Calculated properties

At the r²SCAN+rVV10 level, Ge$_3$S$_5$Se (Cm) shows a unit cell volume of 367.0 Å³ and a number of formula units Z of 2.
At the SevenNet-l3i5 (machine-learned potential) level, Hf$_5$Fe$_4$Pd (P4/mmm) shows a unit cell volume of 161.1 Å³ and a number of formula units Z of 1.
According to GGA-PBEsol, CaF2 (Pnma) has a unit cell volume of 146.1 Å³ and a number of formula units Z of 4.
According to GGA-PBEsol, Ti$_6$InGa (Pm$\bar{3}$) has a unit cell volume (8 atoms) of 132.2 Å³ and a volume per atom of 16.53 Å³.
At the r²SCAN+rVV10 level, IrWSe$_5$ (P1) shows a unit cell volume of 1082 Å³, a number of atoms in the cell of 49 and a volume per atom of 22.08 Å³.
According to GGA-PBEsol, Mg$_2$HfZrO$_6$ (I4/m) has a unit cell volume (20 atoms) of 244.1 Å³.
At the PET-OMat-S (machine-learned potential) level, D03-ordered Fe$_3$Al shows a unit cell volume (Z = 4) of 187.9 Å³.
According to GGA-PBEsol, ScRhCuZn (F-43m) has a unit cell volume (Z = 4) of 231.4 Å³.
According to r²SCAN, Sc$_2$HfGaC (P4/mmm) has a unit cell volume of 87.68 Å³ and a number of formula units Z of 1.
According to r²SCAN+rVV10, Mo$_4$S$_7$ (Pm) has a unit cell volume (22 atoms) of 413.6 Å³.
According to revPBE, Zr3GeO8 (I-42m) has a unit cell volume (Z = 2) of 274.9 Å³ and a volume per atom of 11.45 Å³.
According to DFT-LDA, Sn4SSe2Te (Pmm2) has a unit cell volume of 214.7 Å³ and a number of formula units Z of 1.